{"compound": "hafnium titanium carbide Hf2TiC3", "space_group": "P-3m1", "system": "substitutional P on the C site (PC) (site 3 of 4), 1 of 24 replaced", "method": "MS-PBEl", "remark": "doubtful: it includes the strain energy of another functional's geometry", "substitutional energy [eV]": 0.94}
{"compound": "lanthanum ruthenium nickel silicide La2RuNi3Si4", "space_group": "P-4m2", "system": "substitutional Cu on the Ru site (CuRu), 1 of 4 replaced", "method": "HSE", "substitutional energy [eV]": 1.40}